formula, symmetry, theory, result
monoclinic Co2GeNi2Si3, Pm, DFT (PBEsol), volume of the unit cell 95.35 Å³; number of atoms in the cell 8; volume per atom 11.92 Å³
monoclinic Ag3LiTe2, P21, r2SCAN+rVV10, unit cell volume (Z = 2) 267.1 Å³
α-magnesium bismuthide, -, AM05, unit-cell volume 138.4 Å³; number of atoms in the cell 5
monoclinic AgRhS2, P21/m, r2SCANh, cell volume V (8 atoms) 154.0 Å³; volume per atom 19.25 Å³
orthorhombic Cs4O7P2, Amm2, DFT (r2SCAN), unit-cell volume (26 atoms) 577.5 Å³
hexagonal CuGe2In3Y3, P-62m, DFT (r2SCAN), unit cell volume (9 atoms) 198.0 Å³
orthorhombic Ag2LaSi2, Fmmm, DFT (r2SCAN), unit cell volume 395.5 Å³; number of atoms in the cell 20
orthorhombic InPt2Sr6, Immm, DFT (r2SCAN), cell volume V (Z = 4) 1247 Å³; volume per atom 34.64 Å³
monoclinic NaO6Ti2V, C2/m, r2SCAN+U, unit cell volume 455.6 Å³; number of formula units Z 4
tetragonal As7Ge8HfSeTa7, P4mm, DFT (r2SCAN), unit cell volume 411.8 Å³; number of atoms in the cell 24
tetragonal ytterbium tetraboride (YbB4), P4/mbm, DFT (r2SCAN), cell volume (20 atoms) 201.0 Å³
monoclinic AlInO8W2, C2/c, CHGNet 0.3.0 (machine-learned potential), volume of the conventional unit cell 561.7 Å³; number of formula units Z 4
monoclinic AlMoW6, C2/m, r2SCAN+SOC, unit cell volume (16 atoms) 251.3 Å³
monoclinic Cs2F4O2W, C2/m, SCAN+rVV10, unit cell volume (18 atoms) 329.6 Å³; volume per atom 18.31 Å³
orthorhombic Ag3CsMgTe3, Pmm2, r2SCAN+rVV10, volume of the unit cell 238.7 Å³; number of atoms in the cell 8
AlBNP, P3m1, DFT (PBE), cell volume 46.49 Å³; number of formula units Z 1
CsRbMgI4, I4mm, PET-MAD-S 1.6 (machine-learned potential), unit cell volume 634.7 Å³; number of atoms in the cell 14; volume per atom 45.34 Å³
tetragonal LaMg2Pd9, P4/mmm, DFT (r2SCAN), unit cell volume 196.3 Å³; number of formula units Z 1
WP, P63mc, MACE-MPA-0 (machine-learned potential), conventional cell volume (Z = 2) 63.79 Å³
δ-AuSn, P63/mmc, vdW-DF2, unit cell volume 110.1 Å³; number of atoms in the cell 4
magnesium oxide (MgO), -, PET-OMAD-S (machine-learned potential), unit cell volume (Z = 4) 75.06 Å³; volume per atom 9.383 Å³
L11 AgPt, R-3m, SevenNet-0 (machine-learned potential), conventional cell volume (hexagonal axes) 99.22 Å³; number of atoms in the cell 6
rhombohedral Ag4Al2Zn, R-3m, DFT (r2SCAN), "unit-cell volume (hexagonal axes, Z = 3) 360.1 Å³"
rhombohedral lanthanum aluminate, R-3c, DFT (PBEsol), "unit-cell volume (hexagonal axes, Z = 6) 323.7 Å³"
hcp technetium, P63/mmc, DFT (PBE), volume of the conventional unit cell (2 atoms) 28.81 Å³
tetragonal MgN4Zr3, I4/mmm, DFT (r2SCAN), unit cell volume (Z = 2) 186.8 Å³
monoclinic Nb3O9Sc, P21/m, hybrid DFT (HSE06), unit cell volume (Z = 2) 339.0 Å³
monoclinic Mo4RuTi, C2/m, DFT (PBEsol), cell volume (Z = 2) 179.8 Å³; volume per atom 14.99 Å³
LuTe, P63/mmc, DFT (PBE), unit cell volume (Z = 2) 110.8 Å³; volume per atom 27.70 Å³
GaAlGe, F-43m, DFT (r2SCAN), unit cell volume 238.0 Å³; number of atoms in the cell 12
La16In15IrO48, P-1, r2SCANh, unit cell volume 1110 Å³; number of formula units Z 1; volume per atom 13.88 Å³
rhombohedral Ba2NiO6Ti, R-3m, r2SCAN+rVV10, cell volume (hexagonal axes) 757.2 Å³; number of atoms in the cell 60; volume per atom 12.62 Å³